DFT results

C12H13BF2O4 (P-1); r2SCAN+rVV10; V_zz at the B nucleus 0.53 ×10²¹ V/m²; asymmetry parameter of the electric field gradient at B 0.08; abs(C_Q) for B 0.524 MHz; highest-frequency B NQR line 0.262 MHz
Hf3CuC (Cmcm); DFT (r2SCAN); B_0 158 GPa
SrCaMgSbAs (Cmc2_1), Mg-site Li (Li(Mg)), in the growth that favours it most; r2SCAN+rVV10 with HSE06 band edges; defect formation energy of the 0 charge state for E_F at the valence band edge 1.15 eV; defect formation energy of the -1 charge state for E_F at the valence band edge 1.20 eV
Ba2Au5Si2 (P4/mmm); DFT (r2SCAN); bare conduction-electron plasma energy E_p 3.84 eV; minimum unscreened plasma energy over polarizations 2.57 eV; ħω of the lowest plasmon 10.83 eV; localised surface plasmon Q factor (−ε_1/ε_2) for 633 nm light 0.22; solar absorptance at zero transmittance 50 %
Ni2IrSe6 (C2/m); r2SCAN+rVV10; calculated band gap E_g 0.00 eV
Cu4ZnGe (Cmcm); DFT (r2SCAN); CIELAB lightness L* 88; redness (a*) -1; color parameter b* 6; C*_ab 6
Sc2HfPt3Ge3 (Amm2); DFT (r2SCAN); maximum ρλ over the transport axes 31.7 ×10⁻¹⁶ Ω m²
KRuRhAs2 (I-4m2); DFT (r2SCAN); Rh–As nearest-neighbor distance 2.42 Å; Ru–As nearest-neighbor distance 2.42 Å; K–As nearest-neighbor distance 3.49 Å